First-principles data

According to GFN1-xTB (tight binding), InAl3P4 (Pmm2) has a conventional cell volume of 181.3 Å³ and a number of formula units Z of 1.

According to r2SCAN-L, SrCaMo2O8 (I-4) has a conventional cell volume of 331.6 Å³ and a number of atoms in the cell of 24.

At the r2SCAN+rVV10 level, C8H4CuN2O4 (Pnma) shows a volume of the unit cell (76 atoms) of 746.3 Å³.

At the PBEsol level, Ga4Sb3P (P-43m) shows a volume of the conventional unit cell of 209.8 Å³ and a number of formula units Z of 1.

At the r2SCAN level, Ga7P4As3 (R3m) shows a unit cell volume (hexagonal axes) of 894.1 Å³ and a number of atoms in the cell of 42.

At the r2SCAN+rVV10 level, HgC6 (P6/mmm) shows a cell volume V (Z = 1) of 103.0 Å³.

At the PBEsol level, ScCu2AlO4 (C2/m) shows a conventional cell volume of 180.6 Å³ and a number of formula units Z of 2.

According to CHGNet 0.3.0 (machine-learned potential), Cd2SeTe (P-4m2) has a unit-cell volume (4 atoms) of 131.9 Å³.

According to HSE06, BaInAlGe2 (P3m1) has a volume of the conventional unit cell (5 atoms) of 134.0 Å³.

According to optPBE-vdW, ScLaYAg (P4mm) has a volume of the unit cell (Z = 1) of 109.2 Å³.

At the r2SCAN level, Sr2ZnO3 (Immm) shows a volume of the conventional unit cell (12 atoms) of 174.7 Å³.

According to PET-OMat-S (machine-learned potential), Hf2Pd (I4/mmm) has a cell volume of 117.3 Å³ and a number of formula units Z of 2.

According to rev-vdW-DF2, 4H-tin disulfide has a conventional cell volume (Z = 2) of 138.9 Å³.

At the PBEsol level, Ti3MoIr4 (R-3m) shows a volume of the unit cell (hexagonal axes) of 354.2 Å³, a number of formula units Z of 3 and a volume per atom of 14.76 Å³.

At the r2SCAN level, Ba3Ga2O6 (P2_1/c) shows a unit-cell volume (Z = 2) of 409.0 Å³.

According to r2SCAN, ScRhSi (Pnma) has a volume of the unit cell of 190.9 Å³, a number of atoms in the cell of 12 and a volume per atom of 15.91 Å³.

According to r2SCAN+rVV10, Na3SrPd (Cmcm) has a unit cell volume (20 atoms) of 668.2 Å³.

At the PBEsol level, Co3Sn2 (R-3m) shows a unit cell volume (hexagonal axes) of 440.7 Å³ and a number of atoms in the cell of 30.

According to PBEsol, MoMn (Cmmm) has a conventional cell volume (4 atoms) of 52.92 Å³ and a volume per atom of 13.23 Å³.

At the r2SCAN level, CsHfAsS (P21/m) shows a unit cell volume (Z = 2) of 217.9 Å³.

According to r2SCAN, CuHgS2 (I-42d) has a cell volume V (Z = 4) of 337.3 Å³ and a volume per atom of 21.08 Å³.

According to PBE, Li2Mg (Cmcm) has a volume of the unit cell of 245.9 Å³, a number of atoms in the cell of 12 and a volume per atom of 20.49 Å³.

According to PBEsol, Ge5S2Se3 (C2/m) has a conventional cell volume (20 atoms) of 408.8 Å³.

At the r2SCAN level, dimolybdenum carbide (Mo2C) (P-31m) shows a volume of the conventional unit cell of 112.0 Å³ and a number of atoms in the cell of 9.